## TaRuP [Pnma, orthorhombic]
HSE06 with spin–orbit coupling results
intrinsic c-axis thermopower at room temperature: 13 μV K⁻¹
intrinsic c-axis thermopower at 600 K: 20 μV K⁻¹
intrinsic c-axis thermopower at 900 K: 23 μV K⁻¹